Within r2SCAN+rVV10 with HSE06 band edges, a NiO (100) (Fm$\bar{3}$m)/MgO (100) (Fm$\bar{3}$m) junction is found to have a valence band offset (NiO relative to MgO) of 1.22 eV and a conduction band offset (NiO relative to MgO) of -0.840 eV.

Within r2SCAN+rVV10 with HSE06 band edges, a RbSmO$_2$ (10$\bar{1}$4) (R$\bar{3}$m)/SrTiO$_3$ (110) (Pm$\bar{3}$m) junction (remark: 4f levels left out) is found to have a valence band offset (RbSmO$_2$ relative to SrTiO$_3$) of 0.922 eV and a conduction band offset (RbSmO$_2$ relative to SrTiO$_3$) of 2.47 eV.

an AgCl (100) (Fm$\bar{3}$m)/Bi$_2$O$_3$ (10$\bar{1}$) (P2$_1$/c) junction was studied in r2SCAN+rVV10 with HSE06 band edges, where its valence band offset (AgCl relative to Bi$_2$O$_3$) equals -0.0243 eV and its conduction band offset (AgCl relative to Bi$_2$O$_3$) equals -0.725 eV.

a Si$_2$CN$_4$ (100) (Aea2)/RbErO$_2$ (10$\bar{1}$4) (R$\bar{3}$m) junction was studied in r2SCAN+rVV10 with HSE06 band edges (remark: 4f levels left out), where its valence band offset (Si$_2$CN$_4$ relative to RbErO$_2$) equals -0.51 eV and its conduction band offset (Si$_2$CN$_4$ relative to RbErO$_2$) equals 0.17 eV.

Within r2SCAN+rVV10 with HSE06 band edges, a NaTmS$_2$ (10$\bar{1}$4) (R$\bar{3}$m)/Si$_3$Ge (110) (P$\bar{4}$m2) [diamond structure (100)] junction (remark: 4f levels left out) is found to have a valence band offset (NaTmS$_2$ relative to Si$_3$Ge) of -1.49 eV and a conduction band offset (NaTmS$_2$ relative to Si$_3$Ge) of 0.86 eV.

a NiSi$_3$P$_4$ (101) (I$\bar{4}$2m)/ZnO (11$\bar{2}$0) (P6$_3$mc) junction was studied in r2SCAN+rVV10 with HSE06 band edges, where its valence band offset (NiSi$_3$P$_4$ relative to ZnO) equals 2.20 eV and its conduction band offset (NiSi$_3$P$_4$ relative to ZnO) equals 0.596 eV.

P63/mmc MoSe2(0001) on P-43m Cu3TaTe4(110) was studied in r2SCAN+rVV10 with HSE06 band edges, where its valence band offset (MoSe$_2$ relative to Cu$_3$TaTe$_4$) equals -0.83 eV and its conduction band offset (MoSe$_2$ relative to Cu$_3$TaTe$_4$) equals -1.06 eV.

an AlN (11$\bar{2}$0) (P6$_3$mc)/4H SiC (11$\bar{2}$0) junction was studied in r2SCAN+rVV10 (remark: this method missed its lab check), where its valence band offset (AlN relative to SiC) equals -1.80 eV and its conduction band offset (AlN relative to SiC) equals 0.54 eV.

P-4m2 InGaAs2(112) [zincblende (110)] on F-43m CuBr(110) was studied in HSE06 hybrid DFT (remark: not checked against measurements), where its valence band offset (InGaAs$_2$ relative to CuBr) equals 0.52 eV and its conduction band offset (InGaAs$_2$ relative to CuBr) equals -1.07 eV.

Within r2SCAN+rVV10 with HSE06 band edges, a Si (110) (Fd$\bar{3}$m)/BiAlO$_3$ (11$\bar{2}$0) (R3c) junction is found to have a valence band offset (Si relative to BiAlO$_3$) of 2.76 eV and a conduction band offset (Si relative to BiAlO$_3$) of 0.196 eV.

Within r2SCAN+rVV10 with HSE06 band edges, a GeO$_2$ (10$\bar{1}$0) (P3$_1$21)/MgB$_7$ (011) (Imma) junction is found to have a valence band offset (GeO$_2$ relative to MgB$_7$) of -3.50 eV and a conduction band offset (GeO$_2$ relative to MgB$_7$) of -0.219 eV.

Within r2SCAN+rVV10 with HSE06 band edges, I-42d MgSiAs2(110) on Cmc21 Bi2SiO5(110) is found to have a valence band offset (MgSiAs$_2$ relative to Bi$_2$SiO$_5$) of 2.27 eV and a conduction band offset (MgSiAs$_2$ relative to Bi$_2$SiO$_5$) of 0.294 eV.

Within r2SCAN+rVV10 with dielectric-dependent hybrid r2SCAN band edges, Fd-3m Ge(110) on P-4m2 InGaAs2(112) [zincblende (110)], fit 3 (remark: not checked against measurements) is found to have a valence band offset (Ge relative to InGaAs$_2$) of 0.41 eV and a conduction band offset (Ge relative to InGaAs$_2$) of 0.43 eV.

Within r2SCAN+rVV10 with HSE06 band edges, R-3c Cr2O3(0001) on P63/mmc MoSe2(0001) is found to have a valence band offset (Cr$_2$O$_3$ relative to MoSe$_2$) of -1.03 eV and a conduction band offset (Cr$_2$O$_3$ relative to MoSe$_2$) of 2.11 eV.

a ZnGeAs$_2$ (110) (I$\bar{4}$2d)/GaAs (110) (F$\bar{4}$3m) junction was studied in r2SCAN+rVV10 (remark: not checked against measurements), where its valence band offset (ZnGeAs$_2$ relative to GaAs) equals 0.12 eV and its conduction band offset (ZnGeAs$_2$ relative to GaAs) equals -0.21 eV.

a BN (0001) (P6$_3$/mmc)/SrMg$_2$Bi$_2$ (10$\bar{1}$1) (P$\bar{3}$m1) junction was studied in r2SCAN+rVV10 with HSE06 band edges, where its valence band offset (BN relative to SrMg$_2$Bi$_2$) equals -3.87 eV and its conduction band offset (BN relative to SrMg$_2$Bi$_2$) equals 1.09 eV.

Within r2SCAN+rVV10 with HSE06 band edges, a CdCl$_2$ (0001) (R$\bar{3}$m)/La$_2$O$_3$ (0001) (P$\bar{3}$m1) junction is found to have a valence band offset (CdCl$_2$ relative to La$_2$O$_3$) of -2.83 eV and a conduction band offset (CdCl$_2$ relative to La$_2$O$_3$) of -3.24 eV.

P-3m1 SrZn2As2(0001) on P42/nmc HfO2(101) was studied in r2SCAN+rVV10 with HSE06 band edges, where its valence band offset (SrZn$_2$As$_2$ relative to HfO$_2$) equals 3.94 eV and its conduction band offset (SrZn$_2$As$_2$ relative to HfO$_2$) equals -1.28 eV.

Within r2SCAN+rVV10 with HSE06 band edges, a BaO$_2$ (001) (I4/mmm)/GaN (11$\bar{2}$0) (P6$_3$mc) junction is found to have a valence band offset (BaO$_2$ relative to GaN) of -1.28 eV and a conduction band offset (BaO$_2$ relative to GaN) of -0.624 eV.

Within r2SCAN+rVV10 with HSE06 band edges, an AlInAs$_2$ (112) (P$\bar{4}$m2) [zincblende (110)]/AlGaAs$_2$ (100) (P$\bar{4}$m2) [zincblende (110)] junction, coincidence cell 3 (remark: not checked against measurements) is found to have a valence band offset (AlInAs$_2$ relative to AlGaAs$_2$) of 0.13 eV and a conduction band offset (AlInAs$_2$ relative to AlGaAs$_2$) of -0.22 eV.

Within r2SCAN+rVV10 with HSE06 band edges, a BaTiF$_6$ (01$\bar{1}$2) (R$\bar{3}$m)/MgNb$_2$O$_6$ (110) (Pbcn) junction, coincidence cell 2 is found to have a valence band offset (BaTiF$_6$ relative to MgNb$_2$O$_6$) of -2.37 eV and a conduction band offset (BaTiF$_6$ relative to MgNb$_2$O$_6$) of -0.913 eV.

R-3m KNdS2(0001) on Imma MgB7(011) was studied in r2SCAN+rVV10 with HSE06 band edges (remark: 4f levels left out), where its valence band offset (KNdS$_2$ relative to MgB$_7$) equals 0.47 eV and its conduction band offset (KNdS$_2$ relative to MgB$_7$) equals 1.39 eV.

Within r2SCAN+rVV10 with HSE06 band edges, a SrZnF$_4$ (112) (I4$_1$/a)/YNbO$_4$ (010) (C2/c) junction is found to have a valence band offset (SrZnF$_4$ relative to YNbO$_4$) of -1.34 eV and a conduction band offset (SrZnF$_4$ relative to YNbO$_4$) of 1.14 eV.

Within r2SCAN+rVV10 with HSE06 band edges, a KTaO$_3$ (110) (Pm$\bar{3}$m)/ZrO$_2$ (110) (Fm$\bar{3}$m) junction is found to have a valence band offset (KTaO$_3$ relative to ZrO$_2$) of -0.61 eV and a conduction band offset (KTaO$_3$ relative to ZrO$_2$) of -2.17 eV.